Computed values

Task: estimate the r2SCAN result for ZnAuCsTe2 (space group Cmme, no. 67).
Answer: unit cell volume 702.6 Å³, number of atoms in the cell 20 and volume per atom 35.13 Å³

Q: What does r2SCAN give for Sn2Ge3Se2S3 (space group Cm, no. 8)?
A: The cell volume V is 482.2 Å³ and the number of formula units Z is 2.

Task: estimate the MACE-MPA-0 (machine-learned potential) result for YSi2TaO8 (space group I-4m2).
Answer: unit cell volume 274.1 Å³ and number of formula units Z 2

Task: estimate the PET-OMat-S+D3(BJ) (machine-learned potential) result for Sc2CaTe2Se2 (space group P2/m, no. 10).
Answer: volume of the conventional unit cell 192.4 Å³ and number of formula units Z 1

Q: What does PET-MAD-S 1.6+D3(BJ) (machine-learned potential) give for Cs2Tl3I4Br (space group C2/m)?
A: The volume of the unit cell is 924.2 Å³ and the number of atoms in the cell is 20.

Task: estimate the r2SCAN result for AsCl2F (space group Pnma).
Answer: volume of the conventional unit cell 420.2 Å³, number of atoms in the cell 16 and volume per atom 26.26 Å³

Q: What does PBEsol give for Zn2Mg2Se3S (space group Pc, no. 7)?
A: The unit cell volume is 373.6 Å³ and the number of formula units Z is 2.

Q: What does rev-vdW-DF2 give for VCu2S4 (space group P-42m, no. 111)?
A: The volume of the conventional unit cell (7 atoms) is 144.8 Å³ and the volume per atom is 20.69 Å³.

Task: estimate the PBEsol result for Cu4AuSb (space group F-43m, no. 216).
Answer: unit cell volume 338.9 Å³ and number of formula units Z 4

Q: What does MACE-MPA-0 (machine-learned potential) give for GeTeSe4 (space group Cmmm, no. 65)?
A: The unit cell volume is 334.9 Å³, the number of formula units Z is 2 and the volume per atom is 27.91 Å³.

Q: What does MACE-MPA-0+D3(BJ) (machine-learned potential) give for Zn2GeSnO6 (space group R3, no. 146)?
A: The cell volume V (hexagonal axes) is 326.8 Å³ and the number of atoms in the cell is 30.

Task: estimate the MACE-MPA-0 (machine-learned potential) result for In2Ga5P4Sb3 (space group R3m, no. 160).
Answer: unit cell volume (hexagonal axes, Z = 3) 1097 Å³